At the PBEsol level, NaAuSe (P6$_3$/mmc) shows an average nearest-neighbor distance of 2.771 Å, a unit-cell parameter a of 4.386 Å and an average distance from the Se site to its 3 nearest neighbors of 2.532 Å.

According to HSE06, Cu$_2$AlBSe$_4$ (I$\bar{4}$) (+3% uniaxial strain along [001], other dimensions held) has an average nearest-neighbor distance of 2.228 Å, a minimum first-shell distance around Al of 2.424 Å and a first-shell Al bond distance (max.) of 2.424 Å.

At the r2SCAN level, CaHgCl$_2$ (R$\bar{3}$m) (+2.25% shear strain between [0001] and [11-20]) shows an average nearest-neighbor distance of 3.032 Å, a minimum first-shell distance around Cl of 2.738 Å and a first-shell Cl bond distance (max.) of 2.740 Å.

According to PBEsol, CoB2O4 (C2/c) (spins up-up-down-down) has an average nearest-neighbor distance of 1.543 Å.